Ti2Rh2SbAs (space group Pm, #6), oxygen substituting for arsenic (O_As), on the 1a site, fractional coordinates 0.25, 0, 0.24 | r²SCAN with HSE06 band edges (remark: further charges may be stable) | emission width at 300 K (hole capture at charge -2): 0.19 eV
SrSnTeO6 (space group P312), Al on Sn's site | r²SCAN with HSE06 band edges (remark: further charges may be stable) | emission width at 300 K (electron capture at charge 0): 0.85 eV
Ba4MgSi2N6 (space group Fddd, #70), nitrogen vacancy (V_N), 32h site at (0.09, 0.37, 0.44) | r²SCAN with HSE06 band edges (remark: further charges may be stable) | emission width at 300 K (electron capture at charge +2): 0.52 eV
δ-germanium disulfide, chlorine substituting for sulfur (Cl_S), Wyckoff 16d, x = 0, y = 0.25, z = 0.01 | r²SCAN+rVV10 with HSE06 band edges | emission width at 300 K (hole capture at charge 0): 0.54 eV
Hf2ON2 (space group I4/mmm, #139), oxygen vacancy (V_O) | r²SCAN with HSE06 band edges (remark: further charges may be stable) | emission width at 300 K (hole capture at charge 0): 0.39 eV
wurtzite AlN (space group P63mc), Pd on Al's site | HSE | emission width at 300 K (electron capture at charge 0): 0.54 eV
YSc3O6 (space group Ia-3, #206), oxygen vacancy (V_O) | DD-RSH-CAM (remark: further charges may be stable) | emission width at 300 K (hole capture at charge +1): 0.70 eV
tetragonal zirconia, rhodium substituting for zirconium (Rh_Zr) | DD-RSH-CAM (remark: further charges may be stable) | emission width at 300 K (electron capture at charge 0): 0.70 eV
scheelite-type calcium molybdate (space group I41/a, #88), chlorine substituting for oxygen (Cl_O) | r²SCAN with HSE06 band edges (remark: further charges may be stable) | emission width at 300 K (hole capture at charge 0): 0.62 eV
Sr3WN4 (space group Pmn21, #31), strontium self-interstitial (Sr_i) | r²SCAN with HSE06 band edges (remark: further charges may be stable) | emission width at 300 K (hole capture at charge 0): 0.32 eV
Li4WO5 (space group P-1, #2), hydrogen interstitial defect (H_i) | r²SCAN with HSE06 band edges (remark: further charges may be stable) | emission width at 300 K (hole capture at charge 0): 0.76 eV
Y2OS2 (space group P21/c, #14), oxygen self-interstitial (O_i) | r²SCAN with HSE06 band edges | emission width at 300 K (electron capture at charge +2): 0.79 eV
ZrSe3 (zirconium triselenide) (space group P21/m, #11), arsenic substituting for selenium (As_Se), site multiplicity 2, Wyckoff letter e, coordinates 0.61 0.25 0.83 | r²SCAN+rVV10 with HSE06 band edges | emission width at 300 K (electron capture at charge 0): 0.26 eV
InAsS3 (space group Cmc21, #36), germanium substituting for arsenic (Ge_As) | r²SCAN+rVV10 with HSE06 band edges | emission width at 300 K (electron capture at charge 0): 0.36 eV
Zn2Si2As3P (space group C2, #5), silicon-on-zinc antisite defect (Si_Zn) | r²SCAN with HSE06 band edges | emission width at 300 K (hole capture at charge +1): 0.32 eV
ZnSnP14 (space group Pnma), Se on P's site, site 8d at 0.14 0.05 0.12 | r²SCAN with HSE06 band edges | emission width at 300 K (hole capture at charge 0): 0.41 eV
B3 aluminum antimonide, oxygen substituting for antimony (O_Sb) | r²SCAN+rVV10 with HSE06 band edges (remark: further charges may be stable) | emission width at 300 K (electron capture at charge +1): 0.28 eV
TaVO5 (space group P21/c, #14), chlorine substituting for oxygen (Cl_O), site multiplicity 4, Wyckoff letter e, coordinates 0.42 0.24 0.55 | r²SCAN with HSE06 band edges (remark: further charges may be stable) | emission width at 300 K (hole capture at charge 0): 0.73 eV
SrSiO3 (strontium metasilicate) (space group Pm-3m, #221), cobalt substituting for strontium (Co_Sr) | r²SCAN with HSE06 band edges (remark: further charges may be stable) | emission width at 300 K (electron capture at charge +1): 0.87 eV
C (space group Fd-3m), interstitial Fe | HSE (remark: further charges may be stable) | emission width at 300 K (hole capture at charge -1): 0.25 eV
ErMoO4Cl (space group C2/m, #12), zirconium substituting for erbium (Zr_Er) | r²SCAN with HSE06 band edges (remark: further charges may be stable) | emission width at 300 K (hole capture at charge 0): 0.72 eV
γ-BiB3O6 (space group P21/c), interstitial H | r²SCAN with HSE06 band edges | emission width at 300 K (hole capture at charge -1): 0.95 eV
Al2O3 (alumina) (space group Pna21, #33), titanium substituting for aluminum (Ti_Al), on the 4a site, fractional coordinates 0.17, 0.03, 0 | r²SCAN with HSE06 band edges | emission width at 300 K (hole capture at charge 0): 0.80 eV
CaZnOS (calcium zinc oxysulfide) (space group P63mc, #186), oxygen-on-sulfur antisite defect (O_S) | r²SCAN with HSE06 band edges | emission width at 300 K (hole capture at charge -2): 0.62 eV
ZnInGaO4 (indium gallium zinc oxide) (space group R3m, #160), sodium substituting for zinc (Na_Zn) | HSE (remark: further charges may be stable) | emission width at 300 K (electron capture at charge 0): 0.62 eV
Cu3PSe2S2 (space group No. 31), Er replacing Cu, crystallographic site 2a located at 0, 0.17, 0 | r²SCAN with HSE06 band edges (remark: further charges may be stable) | emission width at 300 K (electron capture at charge +1): 0.28 eV
CaB4O7 (calcium tetraborate) (space group Pmn21, #31), calcium vacancy (V_Ca) | r²SCAN with HSE06 band edges | emission width at 300 K (electron capture at charge -1): 1.01 eV
columbite-type zinc metavanadate, hydrogen interstitial defect (H_i) | r²SCAN with HSE06 band edges | emission width at 300 K (hole capture at charge 0): 0.60 eV
In6MoO12 (space group R-3, #148), molybdenum-on-indium antisite defect (Mo_In) | r²SCAN with HSE06 band edges (remark: further charges may be stable) | emission width at 300 K (hole capture at charge +2): 0.62 eV
Nb2P4O15 (space group P21, #4), lithium interstitial defect (Li_i) | r²SCAN with HSE06 band edges | emission width at 300 K (hole capture at charge 0): 0.56 eV
MgAl2SiN4 (space group I-42m, #121), carbon substituting for nitrogen (C_N) | r²SCAN with HSE06 band edges | emission width at 300 K (hole capture at charge -1): 0.58 eV
Y3AlO6 (space group Cmc21, #36), nitrogen substituting for oxygen (N_O), on the 4a site, fractional coordinates 0, 0.45, 0.71 | r²SCAN with HSE06 band edges | emission width at 300 K (electron capture at charge 0): 0.73 eV